First-principles data

La₃BiO₇ (space group No. 63), conduction-band electrons; r2SCAN with spin–orbit coupling; 600 K Seebeck coefficient when doped to 1e+18 carriers per cubic centimeter -565 μV K⁻¹; 600 K Seebeck coefficient when doped to 1e+19 carriers per cubic centimeter -368 μV K⁻¹; 600 K Seebeck coefficient when doped to 1e+20 carriers per cubic centimeter -183 μV K⁻¹; 600 K Seebeck coefficient when doped to 1e+21 carriers per cubic centimeter -57 μV K⁻¹
Ho₂S₃ (space group No. 62), evaluated at temperature T = 300 K; r²SCAN; phonon thermal conductivity along the a axis 2.9 W m-1 K-1; lattice thermal conductivity κl in the b direction 4.5 W m-1 K-1; lattice thermal conductivity along [001] 3.0 W m-1 K-1
PtCl3I (space group C2/m), +1.2% biaxial strain in the (001) plane; PET-MAD-S 1.6+D3(BJ) (machine-learned potential); lowest zone-centre optic mode frequency (negative when imaginary) 52.63 cm^-1
Sr₂Zn₂Sb₂O (space group No. 194); GGA-PBEsol; C13 28.95 GPa; C33 79.75 GPa; C44 37.67 GPa; ν_VRH 0.248; longitudinal wave velocity of the polycrystalline aggregate 4.169 km s⁻¹; vt (polycrystal) 2.411 km s⁻¹
Ta₄C₂N (space group No. 194); r2SCAN+rVV10; density ρ 14.96 g/cc; atomization energy per atom 8.52 eV/atom; DOS at EF 0.297 per eV per atom
YSnF₇ (space group No. 4); GW (G0W0 from r2SCAN); calculated min. direct gap 9.89 eV; quasi-particle pole strength at the valence band top 0.80; Z(CBM) 0.87; calculated band gap with SOC 9.89 eV; calculated min. direct gap (incl. SOC) 9.89 eV
NiRu₃ (space group No. 194), (101̄1) surface, non-spin-polarized; r²SCAN; vacuum work function 4.67 eV
Li₂SiOS₂ (space group No. 36); the Bethe-Salpeter equation for an X-ray absorption spectrum (on r2SCAN's bands); σ_abs at the first S K-edge XAS peak (BSE) 0.17 Mb